Simulation summary

At the r²SCAN+rVV10 level, KPb2InCl6 (#146) shows an electron effective mass in the ab plane of 3.1 m0 and a m_e*[001] of 1.3 m0.

According to r2SCAN, ErMoB4 (#55) has an electron effective mass m_e* along the a direction of 0.44 m0, a m_e*[001] of 0.48 m0 and a m_e* along b of 0.87 m0.

According to r2SCAN, Ba2Cu2Cd2S5 (#12) has a m_e* along b of 0.21 m0, an electron effective mass at 20° from the normal to the bc plane of 0.35 m0 and an electron effective mass at 20° from the c axis of 0.43 m0.

At the r²SCAN+rVV10 level, tetrafluoroethylene (#14) shows a m_e* along b of 0.96 m0, an electron effective mass at 26° from the normal to the bc plane of 2.0 m0 and an electron effective mass at 26° from the c axis of 2.6 m0.

According to r2SCAN, BaTi(AsO4)2 (#147) has an electron effective mass in the ab plane of 2.4 m0 and a m_e*[001] of 23 m0.

According to r2SCAN, MgSnF4 (P-1) has an electron effective mass m_e* at 14° to [110] of 0.59 m0, an electron effective mass m_e* at 19° to [1−10] of 1.7 m0 and an electron effective mass at 3° from c* of 8.9 m0.

According to r²SCAN+rVV10, NaPbYCl6 (#163) has an electron effective mass in the ab plane of 1.7 m0 and a m_e*[001] of 0.95 m0.

At the r²SCAN+rVV10 level, FrKTl2Cl8 (I-4) shows an electron effective mass in the ab plane of 0.79 m0 and a m_e*[001] of 0.92 m0.